First-principles data

Ga₂SnTe₃ (R3m, rhombohedral) / r2SCAN / magnetic moment 0.00 μB/formula unit
Bi6WO12 (R-3) / r2SCAN / net magnetic moment 0.00 μB per formula unit
Co2PdCuO (P4/mmm) / PBEsol (remark: another spin order may be lower) / total magnetic moment per formula unit 2.89 μB
CoTa2O7 (P21/m) / r²SCAN+U+rVV10 / net magnetic moment 0.00 μB per formula unit
MnReCl₆ (P312, trigonal) / r²SCAN+U / magnetic moment 0.00 μB per formula unit
Li4Re4O7SF16 (Pm) / r²SCAN+rVV10 / net moment 0.00 μB/formula unit
Sn2P2S6 (R-3) / HSE06+D3 / net magnetic moment 0.00 μB per formula unit
MgMnC2O6 (R-3) / HSE03 (remark: other calculations of this phase find no net moment) / net moment per formula unit 5.0 μB
ScNbPd₂Sn₂ (R3m, rhombohedral) / r2SCAN / magnetic moment per formula unit 0.00 μB
Ti2WAl (P4/mmm) / r2SCAN / net magnetic moment 0.00 μB/formula unit
TaWCrN₃ (P3m1, trigonal) / r2SCAN (remark: another spin order may be lower) / magnetic moment 2.11 μB/formula unit
Sc2V3O8 (C2/m) / r2SCAN / total spin moment 0.00 μB/formula unit
VMoSSe₃ (P3m1, trigonal) / r²SCAN+D3(BJ)+SOC (remark: another spin order may be lower) / magnetic moment 0.98 μB per formula unit
Zn₅Te₄Se (P3m1, trigonal) / r2SCAN / magnetic moment per formula unit 0.00 μB
TiCr₂NbO₈ (Cmmm, orthorhombic) / HSEsol (remark: another spin order may be lower) / net magnetic moment 5.00 μB/formula unit
CoCu (R-3m, rhombohedral) / PBE (remark: other calculations of this phase find no net moment) / magnetic moment per formula unit 1.59 μB
Eu₃Dy₂Si₃ (C2/m, monoclinic) / r2SCAN (remark: 4f moments left out; the magnetic order is undecided) / net moment 22.05 μB/formula unit
CeYAg₄In₂ (P4/mmm, tetragonal) / SOGGA11 (remark: doubtful; another spin order may be lower) / magnetic moment per formula unit 0.60 μB
PdNi₂Ga (P4/mmm, tetragonal) / AM05+SOC / net moment per formula unit 0.71 μB
cesium hexafluoroosmate(V) (R-3m, rhombohedral) / PBE0 (remark: other calculations of this phase find no net moment) / total magnetic moment 3.00 μB/formula unit
VSnSe₄ (P2/m, monoclinic) / LDA (remark: another spin order may be lower) / net magnetic moment 0.70 μB per formula unit
thallium tungstate (P-3m1, trigonal) / PBE / net magnetic moment 0.00 μB per formula unit
Mg₂NF (I4₁/amd, tetragonal) / HSE06 / net magnetic moment 0.00 μB/formula unit
Na₃Mn₂P₃ (P2₁/m, monoclinic) / r2SCAN / magnetic moment per formula unit 0.00 μB